compound, space group, functional, result
Sr2FeMoO6, I4/m, r2SCAN+U, principal component of the electric field gradient at the molybdenum site 6.60 ×10²¹ V/m²; molybdenum electric field gradient (EFG) asymmetry parameter 0.00; magnitude of the Mo quadrupole coupling constant 3.51 MHz; max. NQR freq. (Mo) 1.05 MHz
Ba2RuAgN, P4/mmm, r2SCAN+rVV10, principal component of the electric field gradient at the barium site -21.4 ×10²¹ V/m²; barium electric field gradient (EFG) asymmetry parameter 0.10; magnitude of the Ba quadrupole coupling constant 122 MHz; max. NQR freq. (Ba) 61.2 MHz; principal component of the electric field gradient at the ruthenium site -22.9 ×10²¹ V/m²; ruthenium electric field gradient (EFG) asymmetry parameter 0.00
orthorhombic CoIr3, "Imm2, No. 44", r2SCAN meta-GGA, principal component of the electric field gradient at the cobalt site -0.93 ×10²¹ V/m²; magnitude of the Co quadrupole coupling constant 9.46 MHz; max. NQR freq. (Co) 1.97 MHz
tetragonal YPt2GaAl, "I-4m2, No. 119", r2SCAN meta-GGA, principal component of the electric field gradient at the aluminum site -1.06 ×10²¹ V/m²; aluminum electric field gradient (EFG) asymmetry parameter 0.00; magnitude of the Al quadrupole coupling constant 3.76 MHz; max. NQR freq. (Al) 1.13 MHz
orthorhombic Pd8AlSn2, "Immm, No. 71", r2SCAN meta-GGA, principal component of the electric field gradient at the aluminum site -0.50 ×10²¹ V/m²; aluminum electric field gradient (EFG) asymmetry parameter 0.29; magnitude of the Al quadrupole coupling constant 1.76 MHz; max. NQR freq. (Al) 0.519 MHz; principal component of the electric field gradient at the tin site -4.19 ×10²¹ V/m²; tin electric field gradient (EFG) asymmetry parameter 0.02
tetragonal Na5NdW4O16, "I41/a, No. 88", r2SCAN meta-GGA, principal component of the electric field gradient at the tungsten site -14.9 ×10²¹ V/m²; tungsten electric field gradient (EFG) asymmetry parameter 0.26
tetragonal Fe2AlGe, "P4/mmm, No. 123", r2SCAN meta-GGA, principal component of the electric field gradient at the germanium site 2.29 ×10²¹ V/m²; germanium electric field gradient (EFG) asymmetry parameter 0.54; magnitude of the Ge quadrupole coupling constant 10.9 MHz; max. NQR freq. (Ge) 1.77 MHz
orthorhombic Er2ZrS5, "Pnma, No. 62", r2SCAN meta-GGA, principal component of the electric field gradient at the zirconium site 4.27 ×10²¹ V/m²; zirconium electric field gradient (EFG) asymmetry parameter 0.84; magnitude of the Zr quadrupole coupling constant 18.2 MHz; max. NQR freq. (Zr) 4.93 MHz
triclinic C11H11F3N2O3S, "P-1, No. 2", r2SCAN+rVV10, principal component of the electric field gradient at the sulfur site 6.14 ×10²¹ V/m²; sulfur electric field gradient (EFG) asymmetry parameter 0.63; magnitude of the S quadrupole coupling constant 10.3 MHz; max. NQR freq. (S) 5.48 MHz
Sc4NbN5, Immm, r2SCAN meta-GGA, principal component of the electric field gradient at the niobium site 2.68 ×10²¹ V/m²; niobium electric field gradient (EFG) asymmetry parameter 0.95; magnitude of the Nb quadrupole coupling constant 20.8 MHz; max. NQR freq. (Nb) 3.20 MHz
monoclinic Cu2O(SeO4), "C2/m, No. 12", r2SCAN+U, principal component of the electric field gradient at the selenium site 2.89 ×10²¹ V/m²; selenium electric field gradient (EFG) asymmetry parameter 1
orthorhombic MnAmO3, "Pnma, No. 62", r2SCAN+U, principal component of the electric field gradient at the manganese site -0.75 ×10²¹ V/m²; manganese electric field gradient (EFG) asymmetry parameter 0.63; magnitude of the Mn quadrupole coupling constant 5.95 MHz; max. NQR freq. (Mn) 1.67 MHz
monoclinic Ba2SrNbO6, "P21/c, No. 14", r2SCAN meta-GGA, principal component of the electric field gradient at the barium site -6.00 ×10²¹ V/m²; barium electric field gradient (EFG) asymmetry parameter 0.23; magnitude of the Ba quadrupole coupling constant 34.2 MHz; max. NQR freq. (Ba) 17.3 MHz; principal component of the electric field gradient at the strontium site 2.42 ×10²¹ V/m²; strontium electric field gradient (EFG) asymmetry parameter 0.69
monoclinic CsNaTl2I4, "P2/m, No. 10", r2SCAN+rVV10, principal component of the electric field gradient at the cesium site -3.09 ×10²¹ V/m²; cesium electric field gradient (EFG) asymmetry parameter 0.34; magnitude of the Cs quadrupole coupling constant 0.256 MHz; max. NQR freq. (Cs) 0.054 MHz; principal component of the electric field gradient at the sodium site -0.127 ×10²¹ V/m²; sodium electric field gradient (EFG) asymmetry parameter 0.80
V2CuGa, P4/mmm, r2SCAN meta-GGA, principal component of the electric field gradient at the vanadium site 1.38 ×10²¹ V/m²; vanadium electric field gradient (EFG) asymmetry parameter 0.09; magnitude of the V quadrupole coupling constant 1.73 MHz; max. NQR freq. (V) 0.371 MHz; principal component of the electric field gradient at the copper site -5.41 ×10²¹ V/m²; copper electric field gradient (EFG) asymmetry parameter 0.00
tetragonal VMnIrGa, "I-4m2, No. 119", r2SCAN meta-GGA, principal component of the electric field gradient at the vanadium site -1.36 ×10²¹ V/m²; vanadium electric field gradient (EFG) asymmetry parameter 0.00; magnitude of the V quadrupole coupling constant 1.71 MHz; max. NQR freq. (V) 0.367 MHz; manganese electric field gradient (EFG) asymmetry parameter 0.00
monoclinic Cs2ThCl8, "C2/m, No. 12", r2SCAN+rVV10, principal component of the electric field gradient at the cesium site -4.99 ×10²¹ V/m²; cesium electric field gradient (EFG) asymmetry parameter 0.59; magnitude of the Cs quadrupole coupling constant 0.414 MHz; max. NQR freq. (Cs) 0.086 MHz; principal component of the electric field gradient at the thorium site 17.2 ×10²¹ V/m²; thorium electric field gradient (EFG) asymmetry parameter 0.63
monoclinic Li2MnCr(PO4)2, "P21/m, No. 11", r2SCAN+U, principal component of the electric field gradient at the manganese site 3.89 ×10²¹ V/m²; manganese electric field gradient (EFG) asymmetry parameter 0.47; magnitude of the Mn quadrupole coupling constant 31.0 MHz; max. NQR freq. (Mn) 8.94 MHz; principal component of the electric field gradient at the chromium site 8.37 ×10²¹ V/m²; chromium electric field gradient (EFG) asymmetry parameter 0.18
LaZnSbO, R-3m, r2SCAN meta-GGA, principal component of the electric field gradient at the lanthanum site -4.55 ×10²¹ V/m²; lanthanum electric field gradient (EFG) asymmetry parameter 0.00; magnitude of the La quadrupole coupling constant 22.7 MHz; max. NQR freq. (La) 4.85 MHz; principal component of the electric field gradient at the zinc site 2.76 ×10²¹ V/m²; zinc electric field gradient (EFG) asymmetry parameter 0.00
monoclinic Mg3AuGa, "C2/m, No. 12", r2SCAN meta-GGA, principal component of the electric field gradient at the gallium site -3.78 ×10²¹ V/m²; gallium electric field gradient (EFG) asymmetry parameter 0.69; magnitude of the Ga quadrupole coupling constant 15.6 MHz; max. NQR freq. (Ga) 8.43 MHz
trigonal EuIr2P2, "P3221, No. 154", r2SCAN meta-GGA, principal component of the electric field gradient at the europium site -6.55 ×10²¹ V/m²; europium electric field gradient (EFG) asymmetry parameter 0.80; magnitude of the Eu quadrupole coupling constant 143 MHz; max. NQR freq. (Eu) 39.1 MHz; principal component of the electric field gradient at the phosphorus site -2.81 ×10²¹ V/m²; phosphorus electric field gradient (EFG) asymmetry parameter 0.31
rhombohedral Ag3Bi3SnSe8, "R-3m, No. 166", r2SCAN+rVV10, principal component of the electric field gradient at the silver site 0.55 ×10²¹ V/m²; silver electric field gradient (EFG) asymmetry parameter 0.74; principal component of the electric field gradient at the bismuth site 3.52 ×10²¹ V/m²; bismuth electric field gradient (EFG) asymmetry parameter 0.12; magnitude of the Bi quadrupole coupling constant 35.9 MHz; max. NQR freq. (Bi) 5.97 MHz
monoclinic MnIBr2, "Cm, No. 8", r2SCAN+U+rVV10, principal component of the electric field gradient at the manganese site -1.55 ×10²¹ V/m²; manganese electric field gradient (EFG) asymmetry parameter 0.57; magnitude of the Mn quadrupole coupling constant 12.3 MHz; max. NQR freq. (Mn) 3.51 MHz; principal component of the electric field gradient at the iodine site -47.5 ×10²¹ V/m²; iodine electric field gradient (EFG) asymmetry parameter 0.41
rhombohedral Pt2AgB, "R-3m, No. 166", r2SCAN meta-GGA, principal component of the electric field gradient at the silver site -7.43 ×10²¹ V/m²; silver electric field gradient (EFG) asymmetry parameter 0.00; principal component of the electric field gradient at the boron site 0.21 ×10²¹ V/m²; boron electric field gradient (EFG) asymmetry parameter 0.00; magnitude of the B quadrupole coupling constant 0.203 MHz; max. NQR freq. (B) 0.101 MHz